Calculated properties

## monoclinic La6Ir3Au2 (C2/m, no. 12)
r2SCAN results
permittivity at 633 nm (ε1): -5.5
permittivity at 633 nm (ε2): 12

## orthorhombic Y2ZrIr2 (Immm, no. 71)
r2SCAN results
permittivity at 633 nm (ε1): -1.4
permittivity at 633 nm (ε2): 21